{"compound": "K4Cl3F", "space_group": "Pm-3m", "method": "LAK", "remark": "doubtful: it includes the strain energy of another functional's geometry", "mixing enthalpy with respect to Fm-3m KCl and Fm-3m KF [meV/atom]": 79.09}